Simulation summary

* Na2MgSiO4 (space group Pc, #7): r2SCAN meta-GGA cell volume 201.3 Å³, number of atoms in the cell 16
* Mo4HgPb (space group C2/m, #12): DFT (PBEsol) cell volume (Z = 2) 207.0 Å³
* Pd3AgAu4 (space group I4/mmm, #139): r2SCAN meta-GGA cell volume (Z = 2) 262.9 Å³
* K2ZrGe2O6 (space group C2/m, #12): r2SCAN meta-GGA cell volume (22 atoms) 333.5 Å³